rubidium copper sulfide Rb₃Cu₈S₆ in C2/m, no. 12 | r2SCAN | mass per unit volume 4.87 g/cc | ΔE vs. competing phases 27 meV per atom | atomisation energy per atom 3.62 eV atom⁻¹ | total density of states (TDOS) at EF 0.34 per eV per atom